La-V-Al compound LaVAl2 (space group No. 194) by r²SCAN => unit cell volume (Z = 6) 505.2 Å³, volume per atom 21.05 Å³
Zr2WSiS8 (space group No. 149) by r2SCAN+rVV10 => unit cell volume (Z = 4) 1026 Å³
HfNi3H4 (hafnium nickel hydride) (space group No. 26) by r²SCAN => unit cell volume 244.5 Å³, number of formula units Z 4, volume per atom 7.640 Å³
LaSeO (space group No. 64) by r2SCAN+D3(BJ)-ATM => unit cell volume (24 atoms) 499.0 Å³
Sc-Ni-Pd-Al compound Sc6Ni2Pd5Al16 (space group No. 139) by r²SCAN => unit cell volume (Z = 2) 931.5 Å³
Cs2CuNbSe4 (cesium copper niobium selenide) (space group No. 70) by GGA-PBEsol => unit cell volume 2081 Å³, number of formula units Z 8, volume per atom 32.51 Å³
Mn5FeIr2Ge (manganese iron iridium germanide) (space group No. 31) by r²SCAN => unit cell volume 245.0 Å³, number of atoms in the cell 18, volume per atom 13.61 Å³
diamond-cubic Ge by r2SCAN+rVV10 => unit cell volume (8 atoms) 182.1 Å³
Ni-Ag-Al compound NiAgAl3 (space group No. 156) by GGA-PBEsol => unit cell volume (Z = 1) 76.49 Å³
Na-Au compound Na2Au (space group No. 140) by GGA-PBE => unit cell volume (12 atoms) 309.2 Å³, volume per atom 25.77 Å³
Mg-In-Ga compound Mg6In2Ga (space group No. 189) by PET-OMat-S (machine-learned potential) => unit cell volume 199.7 Å³, number of atoms in the cell 9, volume per atom 22.19 Å³
rock salt GeS by PET-MAD-S 1.6 (machine-learned potential) => unit cell volume 159.1 Å³, number of atoms in the cell 8
Ti-Ta-Nb compound Ti2Ta4Nb (space group No. 2) by PET-MAD-S 1.6 (machine-learned potential) => unit cell volume 125.1 Å³, number of formula units Z 1
AuGaSe2 (gold gallium selenide) (space group No. 121) by r2SCAN+D3(BJ) => unit cell volume 414.0 Å³, number of formula units Z 4, volume per atom 25.88 Å³
POF3 (space group P-3m1) by GGA-PBE => unit cell volume (Z = 2) 187.1 Å³
C1b MnPtSn by AM05 => unit cell volume 228.6 Å³, number of atoms in the cell 12